{"formula": "glassy Ta2O5–TiO2–La2O3 (34.8 mol% Ta2O5, 51.9 mol% TiO2, 13.3 mol% La2O3)", "xc": "r2SCAN+rVV10", "remark": "a learned potential made the glass", "dens. [g/cm³]": 6.359, "Young's modulus [GPa]": 89.128, "mean cationic coordination number ⟨CN⟩": 5.979, "average bond length d_avg [Å]": 2.087, "energy of formation ΔEf [eV/atom]": -3.272}